Simulation summary

Crystal  Space group  System  Theory  Result
tetragonal molybdenum dioxide  -  O 1s photoelectron line, reference: IrO2, in space group 136  r2SCAN  BE relative to E<sub>F</sub> 529.86 eV; shift in binding energy -0.14 eV; initial-state contribution to the core-level shift -0.49 eV; core-level shift due to final-state effects 0.35 eV
gamma′-Ni3Al  Pm-3m  Al 2p core level, reference: aluminium, in space group 225  r2SCAN  BE relative to E<sub>F</sub> 71.94 eV; shift in binding energy -0.76 eV; initial-state contribution to the core-level shift -1.22 eV; core-level shift due to final-state effects 0.46 eV
B2 PdAl  -  Al 2p3/2 photoelectron line  HSE06  BE relative to E<sub>F</sub> 73.31 eV
L10 FePd  P4/mmm  Pd 3d core level, reference: palladium, in space group 225  r2SCAN  BE relative to E<sub>F</sub> 336.40 eV; shift in binding energy 1.32 eV; initial-state contribution to the core-level shift 0.86 eV; core-level shift due to final-state effects 0.46 eV